Calculations on orthorhombic ordered Ba0.5Ca0.5Ge [Pnma, #62] with r2SCAN yield an ε″ (interband, 3 eV) of 13 and an ε″ (interband, 5 eV) of 5.9.

Calculations on rhombohedral Ti6SnN [R-3m, #166] with r2SCAN yield an ε″ (interband, 0.5 eV) of 37, an ε″ (interband, 0.75 eV) of 36, an ε″ (interband, 1 eV) of 29, an ε″ (interband, 1.25 eV) of 30, an ε″ (interband, 1.5 eV) of 27 and an ε″ (interband, 2 eV) of 32.

With r2SCAN, we obtain for trigonal BaYPt2Ga2 [P-3m1, #164] an ε″ (interband, 0.5 eV) of 64, an ε″ (interband, 0.75 eV) of 34, an ε″ (interband, 1 eV) of 26, an ε″ (interband, 1.25 eV) of 19, an ε″ (interband, 1.5 eV) of 14 and an ε″ (interband, 2 eV) of 11.

Calculations on BaYMg6 [P-6m2] with r2SCAN yield an ε″ (interband, 3 eV) of 8.2 and an ε″ (interband, 5 eV) of 3.0.

With r2SCAN, we obtain for tetragonal La2PdIn [P4/mmm, #123] an ε″ (interband, 0.5 eV) of 44, an ε″ (interband, 0.75 eV) of 40, an ε″ (interband, 1 eV) of 31, an ε″ (interband, 1.25 eV) of 31, an ε″ (interband, 1.5 eV) of 24 and an ε″ (interband, 2 eV) of 20.

Calculations on ZrTaSn [I4/mmm] with r2SCAN yield an ε″ (interband, 0.5 eV) of 42, an ε″ (interband, 0.75 eV) of 39, an ε″ (interband, 1 eV) of 31, an ε″ (interband, 1.25 eV) of 26, an ε″ (interband, 1.5 eV) of 25 and an ε″ (interband, 2 eV) of 20.

With r2SCAN, we obtain for cubic Ca5B3N6 [Im-3m, #229] an ε″ (interband, 3 eV) of 0.91 and an ε″ (interband, 5 eV) of 4.7.

With r2SCAN, we obtain for rhombohedral Hf3O [R-3c, #167] an ε″ (interband, 3 eV) of 16 and an ε″ (interband, 5 eV) of 6.7.

Calculations on hexagonal SrC6 [P63/mmc, #194] with r2SCAN yield an ε″ (interband, 3 eV) of 1.7 and an ε″ (interband, 5 eV) of 2.0.

Calculations on tetragonal LaAu4Ga4 [P42/nmc, #137] with r2SCAN yield an ε″ (interband, 0.5 eV) of 83, an ε″ (interband, 0.75 eV) of 51, an ε″ (interband, 1 eV) of 43, an ε″ (interband, 1.25 eV) of 43, an ε″ (interband, 1.5 eV) of 32 and an ε″ (interband, 2 eV) of 24.

Calculations on hexagonal TiCrGaC [P-6m2, #187] with r2SCAN yield an ε″ (interband, 3 eV) of 16 and an ε″ (interband, 5 eV) of 13.

Calculations on FeBON [P4/nmm] with r2SCAN yield an ε″ (interband, 3 eV) of 8.6 and an ε″ (interband, 5 eV) of 3.2.